Computed values

AuIn2Bi in P-3m1, no. 164 was studied in r²SCAN+rVV10, where its magnetic moment equals 0.00 μB/atom.

Within r2SCAN, LaMnP2 in R-3m, no. 166 (in the unit cell of LaTiP2) is found to have a magnetic moment of 0.89 μB/atom.

Within r²SCAN+rVV10, MnTaS4 in P2/m, no. 10 is found to have a magnetic moment of 0.64 μB/atom.

Within r²SCAN+U+rVV10, Fe2HBr8 in C2/m, no. 12 is found to have a magnetic moment of 0.00 μB/atom.